Computed values

HfNbC in Pmn21 / r2SCAN / n(Hf 5d) per atom summed over filled states: 2.9 / centre of gravity of the occupied Hf 5d states with respect to the Fermi energy: -2.44 eV / n(Nb 4d) per atom summed over filled states: 4.0 / centre of gravity of the occupied Nb 4d states with respect to the Fermi energy: -2.41 eV / n(C 2p) per atom summed over filled states: 3.3 / centre of gravity of the occupied C 2p states with respect to the Fermi energy: -3.78 eV